Calculated properties

Y4Bi2AsSe (P2/m) by r2SCAN+rVV10 => enthalpy of formation -1.53 eV per atom